At the GGA-PBEsol level, Cd1 In3 Mg2 Sc6 (C2/m, #12) (under biaxial strain of +2.4% in the (100) plane) shows a lowest optical phonon frequency at Γ (imaginary shown as negative) of 35.07 cm^-1. According to HISS, Rb1 S1 Te1 Y1 (R3m, #160) has a lowest optical phonon frequency at Γ (imaginary shown as negative) of 68.65 cm^-1. At the DFT-LDA level, As2 S1 Se2 (R-3m, #166) shows a lowest optical phonon frequency at Γ (imaginary shown as negative) of 67.36 cm^-1. At the r2SCAN meta-GGA level, Al2 Hg1 Se2 Te2 (C2, #5) shows a lowest optical phonon frequency at Γ (imaginary shown as negative) of 35.85 cm^-1.